Calculated properties

At the r²SCAN level, Sc3O2F5 (space group No. 62) (evaluated at temperature T = 300 K) shows a frequency at 50% cumulative lattice thermal conductivity of 95 cm^-1 and a frequency at 90% cumulative lattice thermal conductivity of 253 cm^-1.